CsCl-type CoFe
functional: EAM (force field)
unit cell volume: 22.75 Å³
number of formula units Z: 1